Simulation summary

HSE03 run on monoclinic C6H6IP (P2_1/m), -2.4% uniaxial strain along [010] finished: calculated band gap = 3.34 eV
r2SCAN+SOC run on rhombohedral HfRh3 (R-3m) finished: calculated band gap = 0.00 eV [observed: HfRh3 (Cu3Au type, Pm-3m): band gap = 0 eV (a metal, no gap)]
r2SCAN+rVV10 run on monoclinic CeBr2Cl2 (P2/c) finished: calculated band gap = 1.18 eV
r²SCAN run on tetragonal LaAgAl2Si (I4mm) finished: calculated band gap = 0.00 eV